With DFT (PBEsol), we obtain for SrAg2Ga (space group R-3m, rhombohedral) a unit cell volume (hexagonal axes, 12 atoms) of 284.3 Å³ and a volume per atom of 23.69 Å³.
With DFT (r2SCAN), we obtain for Si3C5 (space group P-43m, cubic) a unit cell volume of 73.29 Å³ and a number of formula units Z of 1.
With DFT (PBEsol), we obtain for Cd4Sb2Te (space group I4/mmm) a unit cell volume (14 atoms) of 438.5 Å³.
With r2SCAN+rVV10, we obtain for Th2NiC2 (space group I4/mmm, tetragonal) a unit cell volume (Z = 2) of 173.0 Å³.
Calculations on Rb4OsO4 (space group C2/m, monoclinic) with DFT (r2SCAN) yield a unit cell volume (18 atoms) of 387.9 Å³.
Calculations on BaOsGe3 (space group I4mm, tetragonal) with DFT (r2SCAN) yield a unit cell volume (Z = 2) of 217.0 Å³.
Calculations on Dy2GaSi (space group Amm2, orthorhombic) with DFT (r2SCAN) yield a unit cell volume of 180.2 Å³, a number of atoms in the cell of 8 and a volume per atom of 22.53 Å³.
With DFT (PBEsol), we obtain for Ni5Au3In4 (space group P3m1, trigonal) a unit cell volume of 183.9 Å³, a number of formula units Z of 1 and a volume per atom of 15.32 Å³.
Calculations on MgAuSb (space group F-43m, cubic) with r2SCAN+rVV10 yield a unit cell volume of 268.6 Å³ and a number of atoms in the cell of 12.
With DFT (PBEsol), we obtain for Zr3Mo3Ge2Si (space group P-62m, hexagonal) a unit cell volume of 151.1 Å³ and a number of formula units Z of 1.
Calculations on Ca2Ir2InSn3 (space group Cm) with DFT (r2SCAN) yield a unit cell volume (16 atoms) of 356.4 Å³.
With PBE+D3(BJ), we obtain for LiZr3Se6 (space group P-3m1) a unit cell volume (Z = 1) of 221.5 Å³.
With PET-OMat-S (machine-learned potential), we obtain for K3P (space group P63/mmc) a unit cell volume (8 atoms) of 290.1 Å³.
With DFT (PBE), we obtain for Sr3Au2 (space group R-3) a unit cell volume (hexagonal axes) of 1524 Å³, a number of atoms in the cell of 45 and a volume per atom of 33.87 Å³.
With r2SCAN+rVV10, we obtain for In2Ga2P2SbAs (space group P2, monoclinic) a unit cell volume of 202.9 Å³, a number of formula units Z of 1 and a volume per atom of 25.37 Å³.
With DFT (r2SCAN), we obtain for NaLiO (space group P-62m) a unit cell volume of 89.46 Å³, a number of atoms in the cell of 9 and a volume per atom of 9.940 Å³.